First-principles data

At the r2SCAN level, Ru-99 Mossbauer data on vanadium ruthenium silicide (VRu$_3$Si) (space group Cmcm) shows a mean isomer shift against Ru metal of -0.25 mm/s. At the r2SCAN level, Ru-99 Mossbauer data on Ta-Ru compound TaRu$_3$ (space group P$\bar{6}$m2) shows a mean isomer shift against Ru metal of 0.01 mm/s. According to r2SCAN, the 99Ru Mössbauer spectrum of Ru2AsP3 (space group Pm) has a mean isomer shift against Ru metal of -0.28 mm/s. According to r2SCAN, Ru-99 Mossbauer data on Mg-Nb-Ru compound MgNb$_2$Ru$_3$ (space group P4/mmm) has a mean isomer shift against Ru metal of -0.09 mm/s.